Calculated properties

rhombohedral Ti3N (R-3c) | r²SCAN | permittivity at 633 nm (ε1) 2.1 | permittivity at 633 nm (ε2) 22
NbCoRu2 (P4/mmm) | r²SCAN | permittivity at 633 nm (ε1) 1.9 | permittivity at 633 nm (ε2) 40